Computed values

Cs₃KPo₂O₆ (space group P3̄m1) by r2SCAN+rVV10 -> volume 24.8 Å³ per atom
Y₄CoInGe₄ (space group C2/m) by r2SCAN -> net magnetic moment 0.00 μB per atom
NaLiCuF6 (space group P-31c) by SevenNet-l3i5 (machine-learned potential) -> volume 12.4 Å³ per atom
Ba₂Pt₂Sn (space group Immm) by r2SCAN -> mean Bader charge (Ba) 1.22 e, mean Bader charge (Pt) -1.11 e, mean Bader charge (Sn) -0.21 e
La2Y3Se4 (space group Immm) by r2SCAN+rVV10 -> volume 27.1 Å³ per atom
SrCoRuO₅ (space group C2/c) by r2SCAN -> formation energy -1.74 eV per atom
CaPdPt₂B (space group P4/mmm) by r2SCAN -> interband ε2 (0.5 eV) 40, interband ε2 (0.75 eV) 31, interband ε2 (1 eV) 22, interband ε2 (1.25 eV) 17, interband ε2 (1.5 eV) 14, interband ε2 (2 eV) 22
CaGa2TeO6 (space group C2/c), electrons by r2SCAN+SOC -> highest power factor over relaxation time (300 K) 12 ×10¹⁰ W/(m K² s), highest power factor over relaxation time (600 K) 20 ×10¹⁰ W/(m K² s), highest power factor over relaxation time (900 K) 24 ×10¹⁰ W/(m K² s)
RbTa(AsO₄)₂ (space group C2/m) by r2SCAN -> energy above hull 0.0 meV/atom, cohesive energy 5.10 eV/atom, density 4.48 g/cm³, formation energy with spin-orbit coupling -2.000 eV/atom
tetragonal Cs₂AgF₄ by HSE06 -> calculated least direct gap 1.53 eV
VZnSn₄ (space group P4/mcc) by r2SCAN+SOC -> magnetic anisotropy constant -0.28 MJ/m³, magnetic anisotropy energy -0.23 meV per magnetic atom
MnCoRhGe (space group F4̄3m) by r2SCAN -> mean phonon frequency (Mn) 231 cm-1, mean phonon frequency (Co) 190 cm-1, mean phonon frequency (Rh) 166 cm-1, mean phonon frequency (Ge) 179 cm-1
LiGeNO (space group Pmmn) by LDA (remark: doubtful) -> hole mass (harmonic mean over directions) 0.770 m_e
Pnma SnS(100) on P-4m2 Ga2AsP(100) [zincblende (110)] by r2SCAN+rVV10 with HSE06 band edges -> conduction offset (film less substrate) -0.628 eV
Ru₂Rh (space group Cm) by r2SCAN -> interband ε2 (3 eV) 31, interband ε2 (5 eV) 7.1
Sc₅Ga₃Al (space group P6₃/mcm) by r2SCAN -> states at the Fermi level per eV per atom of its element (Sc 3d) 0.82, states at the Fermi level per eV per atom of its element (Ga 4s) 0.014, states at the Fermi level per eV per atom of its element (Ga 4p) 0.22, states at the Fermi level per eV per atom of its element (Al 3p) 0.16
AgPb₂BrCl₄ (space group C2/m) by HSE06 -> calculated band gap 3.86 eV
TiCr2Pt9 (space group P4/mmm) by PBEsol+DMFT -> largest lasting moment of a d shell in the paramagnet 3.656 μB, largest instantaneous moment of a d shell 3.872 μB
Fe₃CoPtNi₇ (space group Pmmm), +0.5% biaxial strain in the (001) plane by HSE06 -> net magnetic moment 1.50 μB per atom
Ti3S5Se (space group R3) by rVV10 -> lowest optical phonon at the zone centre (negative if imaginary) 85.45 cm⁻¹
Cu₃Co(OH)₆Cl₂ (space group C2/m) by r2SCAN+U -> nearest neighbours (O–H) 0.98 Å, nearest neighbours (Cu–O) 1.97 Å, nearest neighbours (Co–O) 2.11 Å, nearest neighbours (H–Cl) 2.11 Å
cubic SrTiO₃, Sr-site Zr (ZrSr) by DD-RSH-CAM (remark: further charges may be stable; The perfect crystal gains by a distortion that a defect or a carrier set off in another calculation, so it is probably unstable at 0 K, and these numbers are for the undistorted form) -> zero phonon line (hole capture at charge +1) 3.73 eV, relaxation energy (hole capture at charge +1) 1.03 eV, mean phonon energy (hole capture at charge +1) 94 meV, lower bound on the Huang Rhys factor (hole capture at charge +1) 11.0, emission peak if radiative (hole capture at charge +1) 2.69 eV
Cu3Fe4(PO4)6 (space group P-1) by r2SCAN+U -> electron mass (along b) 8.2 m_e
Ti(HPO4)2·H2O (space group P21/c) by r2SCAN+rVV10 shifted to the HSE06 gap -> onset of direct absorption at 1 per μm 4.97 eV, calculated onset above band gap 0.04 eV, onset of direct absorption at 10 per μm 5.09 eV, direct absorption at 589 nm 0.00 per μm, efficiency of an ideal solar cell 0.5 μm thick by direct absorption 0.0 %